compound & symmetry & theory & thermoelectric power of the undoped crystal at 900 K [uV/K] \\
\hline
Ba₂PdO₃ & #71 & HSE06+SOC & -692 \\